Calculated properties

[r2SCAN+rVV10 shifted to the HSE06 gap] RaCeCuS3 (radium cerium copper sulfide) (Cmcm, #63): calculated offset of the absorption onset above the band gap = 0.76 eV, direct absorption onset at α = 10 μm⁻¹ = 4.70 eV, coefficient of direct absorption for 589 nm light = 0.00 per μm, ideal PCE at 0.5 μm absorber thickness (direct transitions only) = 6.6 %
[r2SCAN+rVV10 shifted to the HSE06 gap] PbSbSe2F (P4/nmm): calculated offset of the absorption onset above the band gap = 0.00 eV, direct absorption onset at α = 10 μm⁻¹ = 0.60 eV, coefficient of direct absorption for 589 nm light = 63 per μm, ideal PCE at 0.5 μm absorber thickness (direct transitions only) = 8.7 %
[r2SCAN+rVV10 shifted to the HSE06 gap] HfSnSe3 (Pnma): calculated offset of the absorption onset above the band gap = 0.53 eV, direct absorption onset at α = 10 μm⁻¹ = 2.30 eV, coefficient of direct absorption for 589 nm light = 2.0 per μm, ideal PCE at 0.5 μm absorber thickness (direct transitions only) = 21.3 %
[r2SCAN+rVV10 shifted to the HSE06 gap] K2TeI6 (potassium hexaiodotellurate) (P21/c, #14): calculated offset of the absorption onset above the band gap = 0.27 eV, direct absorption onset at α = 10 μm⁻¹ = 2.58 eV, coefficient of direct absorption for 589 nm light = 0.00 per μm, ideal PCE at 0.5 μm absorber thickness (direct transitions only) = 11.9 %
[r2SCAN+rVV10 shifted to the HSE06 gap] RbSe3S (P-1, #2): calculated offset of the absorption onset above the band gap = 0.38 eV, coefficient of direct absorption for 589 nm light = 13 per μm, ideal PCE at 0.5 μm absorber thickness (direct transitions only) = 10.5 %
[r2SCAN shifted to the HSE06 gap] Sr6ZnOs2O12 (strontium zinc osmium oxide) (C2/m, #12): calculated offset of the absorption onset above the band gap = 0.16 eV, direct absorption onset at α = 10 μm⁻¹ = 2.91 eV, coefficient of direct absorption for 589 nm light = 0.00 per μm, ideal PCE at 0.5 μm absorber thickness (direct transitions only) = 6.3 %
[r2SCAN shifted to the HSE06 gap] intermetallic SrCaPb (Pnma, #62): calculated offset of the absorption onset above the band gap = 0.27 eV, direct absorption onset at α = 10 μm⁻¹ = 1.45 eV, coefficient of direct absorption for 589 nm light = 71 per μm, ideal PCE at 0.5 μm absorber thickness (direct transitions only) = 17.5 %
[r2SCAN shifted to the HSE06 gap] Rb5Tl3O (rubidium thallium oxide) (Cmcm, #63): calculated offset of the absorption onset above the band gap = 0.46 eV, direct absorption onset at α = 10 μm⁻¹ = 1.01 eV, coefficient of direct absorption for 589 nm light = 59 per μm, ideal PCE at 0.5 μm absorber thickness (direct transitions only) = 5.7 %
[r2SCAN shifted to the HSE06 gap] KCoTiS3 (potassium cobalt titanium sulfide) (P21/m, #11): calculated offset of the absorption onset above the band gap = 0.12 eV, coefficient of direct absorption for 589 nm light = 33 per μm, ideal PCE at 0.5 μm absorber thickness (direct transitions only) = 26.4 %
[r2SCAN+rVV10 shifted to the HSE06 gap] Cs2SrU3Se8 (cesium strontium uranium selenide) (R3m, #160): calculated offset of the absorption onset above the band gap = 0.29 eV, direct absorption onset at α = 10 μm⁻¹ = 2.60 eV, coefficient of direct absorption for 589 nm light = 0.00 per μm, ideal PCE at 0.5 μm absorber thickness (direct transitions only) = 10.0 %
[r2SCAN+U shifted to the HSE06 gap] CsCe2Cl6 (cesium cerium chloride) (P-31m, #162): calculated offset of the absorption onset above the band gap = 0.10 eV, direct absorption onset at α = 10 μm⁻¹ = 0.86 eV, coefficient of direct absorption for 589 nm light = 2.2 per μm, ideal PCE at 0.5 μm absorber thickness (direct transitions only) = 16.7 %
[r2SCAN shifted to the HSE06 gap+SOC] AgScTe2 (silver scandium telluride) (R-3m, #166): calculated offset of the absorption onset above the band gap = 0.74 eV, direct absorption onset at α = 10 μm⁻¹ = 1.98 eV, coefficient of direct absorption for 589 nm light = 18 per μm, ideal PCE at 0.5 μm absorber thickness (direct transitions only) = 12.3 %